Compound, Space group, Functional, Result
SrMg2P2, I4/mmm, PET-MAD-S 1.6 (machine-learned potential), cell volume 226.3 Å³; number of atoms in the cell 10
strontium bismuth tantalum oxide SrBi2Ta2O9, "I4/mmm, #139", r²SCAN, cell volume 376.3 Å³; number of atoms in the cell 28
GeSn2Te3, "P3_1, #144", r²SCAN, cell volume 567.7 Å³; number of formula units Z 3; volume per atom 31.54 Å³
SSe2TeZn4, "I-42m, #121", AM05+U, cell volume 355.7 Å³; number of formula units Z 2
cesium rubidium yttrium fluoride Cs2RbYF6, "P-1, #2", r²SCAN, cell volume (Z = 1) 222.3 Å³
lithium manganese oxide LiMn10O20, "C2/c, #15", r2SCAN+U, cell volume (124 atoms) 1342 Å³; volume per atom 10.82 Å³
alpha-quartz O2Si, -, LDA, cell volume (Z = 3) 110.9 Å³; volume per atom 12.32 Å³
NiCrF5, Immm, r2SCAN+U, cell volume 175.4 Å³; number of atoms in the cell 14
strontium silver nitride Sr4Ag2N, "I4/mmm, #139", GGA-PBEsol, cell volume 415.7 Å³; number of atoms in the cell 14; volume per atom 29.69 Å³
silver lanthanum selenide AgLaSe2, "R-3m, #166", GGA-PBEsol, "cell volume (hexagonal axes, 12 atoms) 295.2 Å³; volume per atom 24.60 Å³"
ordered In0.25Ga0.75P0.5Sb0.5, "Amm2, #38", LDA, cell volume 397.7 Å³; number of atoms in the cell 16
ferroelectric orthorhombic HfO2, -, GGA-PBEsol, cell volume (12 atoms) 130.6 Å³; volume per atom 10.88 Å³
Ti2Cu2AuZn2, R-3m, r²SCAN, cell volume (hexagonal axes) 299.5 Å³; number of formula units Z 3
As6CdGe3MgZn, "P1, #1", PET-OMat-S (machine-learned potential), cell volume (12 atoms) 302.9 Å³; volume per atom 25.24 Å³
Mo-Al compound Mo3Al5, "P4/mmm, #123", LAK, cell volume 123.4 Å³; number of atoms in the cell 8; volume per atom 15.42 Å³
HfNb2Pd5Pt4, I4/mmm, r²SCAN, cell volume 374.9 Å³; number of formula units Z 2; volume per atom 15.62 Å³